{"compound": "PbFCl-type LaSF", "method": "DFT-r2SCAN", "cell volume [Å³]": 114.6, "number of formula units Z": 2}
{"compound": "ordered Si₀.₅Ge₀.₅", "space_group": "#187", "method": "GFN1-xTB (tight binding)", "cell volume [Å³]": 276.8, "number of atoms in the cell": 12}
{"compound": "Be3ZnGe4As8", "space_group": "P-4", "method": "DFT-r2SCAN", "cell volume [Å³]": 327.4, "number of formula units Z": 1}
{"compound": "Ti₃Si₃CN₅", "space_group": "#156", "method": "DFT-r2SCAN", "cell volume [Å³]": 122.1, "number of atoms in the cell": 12}
{"compound": "Na2MgCl4", "space_group": "Cmmm", "method": "DFT-PBEsol", "cell volume [Å³]": 336.9, "number of atoms in the cell": 14, "volume per atom [Å³]": 24.06}
{"compound": "FeBi", "space_group": "P-1", "method": "r2SCAN+rVV10", "cell volume [Å³]": 1523, "number of formula units Z": 32}
{"compound": "MgLu3O", "space_group": "Pm-3m", "method": "DFT-r2SCAN", "cell volume [Å³]": 102.7, "number of formula units Z": 1}
{"compound": "yttrium indium aluminum nitride Y₂InAlN₄", "space_group": "#156", "method": "PET-OMAD-S (machine-learned potential)", "cell volume [Å³]": 123.1, "number of formula units Z": 1}
{"compound": "NdNi₄Cd intermetallic", "space_group": "#216", "method": "MACE-MPA-0 (machine-learned potential)", "cell volume [Å³]": 363.8, "number of formula units Z": 4}
{"compound": "RbIBrCl", "space_group": "Cm", "method": "r2SCAN+rVV10", "cell volume [Å³]": 290.1, "number of atoms in the cell": 8}
{"compound": "cubic Rb₂SiF₆", "method": "DFT-r2SCAN", "cell volume [Å³]": 589.7, "number of formula units Z": 4}
{"compound": "barium cerium arsenide BaCeAs₂", "space_group": "#194", "method": "r2SCAN+rVV10", "cell volume (8 atoms) [Å³]": 244.0, "volume per atom [Å³]": 30.50}